First-principles data

Calculations on Ca$_4$MnO$_5$ in I4/m, No. 87 with a learned potential, harmonic, on a structure that the potential relaxed and DFT didn't yield a ratio of the lowest phonon gap's upper edge to its lower (1 if there is no gap) by a learned potential of 1, a zero-point energy by a learned potential of 55.3 meV per atom and a vibrational entropy at 298 K by a learned potential of 203 J/(mol K). Calculations on Ga$_2$GeO$_5$ in Pnnm, No. 58 with r2SCAN meta-GGA yield a vibrational entropy (50 K) of 8.0 J/(mol K), a vibrational entropy (100 K) of 32.0 J/(mol K), a vibrational entropy (200 K) of 89.6 J/(mol K), a vibrational entropy (298 K) of 140.8 J/(mol K), a vibrational entropy (600 K) of 256.0 J/(mol K) and a vibrational entropy (1000 K) of 351.2 J/(mol K). Calculations on MgTi$_5$N$_6$ in C2/m, No. 12 with PBEsol+DMFT at 600 K with a fixed double counting yield a magnetic ions' share of the states at the poorer edge of the gap by DMFT, taken as 0 if there is no gap or a wide band sets it of 0.00 % and an electronic heat capacity coefficient by DMFT of 12 mJ/(mol K²). Calculations on PdGeTe$_4$ in Cmc2$_1$, No. 36 with r²SCAN+rVV10 yield an energy above hull of 47 meV/atom, a cohesive energy of 3.24 eV/atom, a states at Fermi level of 0.33 per eV per atom, an unenhanced Sommerfeld coefficient of 4.62 mJ/(mol K²), a density of 6.72 g/cm³ and a formation energy with spin-orbit coupling of -0.147 eV/atom. With PBEsol+DMFT, we obtain for YCoAl$_2$ in Cmcm, No. 63 an electronic heat capacity coefficient γ of 9.364 mJ/(mol K²). With PBEsol+DMFT, we obtain for TiTe3 in P21/m an electronic heat capacity coefficient γ of 3.972 mJ/(mol K²). With r2SCAN meta-GGA, we obtain for YRhAgIn in F$\bar{4}$3m, No. 216 an energy above hull of 111 meV/atom, a cohesive energy of 4.23 eV/atom, a states at Fermi level of 0.56 per eV per atom, an unenhanced Sommerfeld coefficient of 5.32 mJ/(mol K²) and a density of 8.81 g/cm³. With r²SCAN+rVV10, we obtain for amorphous In$_{0.43}$Ge$_{0.22}$Sn$_{0.19}$Si$_{0.16}$O$_{1.785}$ (remark: a learned potential made the glass) a vibrational entropy at 300 K of 2.36 k_B per atom and a zero-point energy of 74.0 meV/atom. With r2SCAN meta-GGA, we obtain for Na$_3$Mg(CO$_3$)(PO$_4$) in P2$_1$/m, No. 11 an isochoric heat capacity (50 K) of 36 J/(mol K), an isochoric heat capacity (100 K) of 105 J/(mol K), an isochoric heat capacity (200 K) of 182 J/(mol K), an isochoric heat capacity (298 K) of 224 J/(mol K), an isochoric heat capacity (600 K) of 282 J/(mol K) and an isochoric heat capacity (1000 K) of 306 J/(mol K). With r²SCAN+rVV10, we obtain for K$_3$RaI$_4$ in P6$_3$/mmc, No. 194 an energy above hull of 22 meV/atom, a cohesive energy of 2.92 eV/atom, a states at Fermi level of 0.03 per eV per atom, an unenhanced Sommerfeld coefficient of 0.56 mJ/(mol K²), a density of 4.00 g/cm³ and a formation energy with spin-orbit coupling of -1.620 eV/atom. With PBEsol+DMFT, we obtain for Pd3Sn in P63/mmc an electronic heat capacity coefficient γ of 3.276 mJ/(mol K²). With r2SCAN meta-GGA, we obtain for TiPt$_9$Al$_2$ in P4/mmm, No. 123 an energy above hull of 0.0 meV/atom, a cohesive energy of 6.06 eV/atom, a states at Fermi level of 0.54 per eV per atom, an unenhanced Sommerfeld coefficient of 15.2 mJ/(mol K²), a density of 17.34 g/cm³ and a formation energy with spin-orbit coupling of -0.787 eV/atom.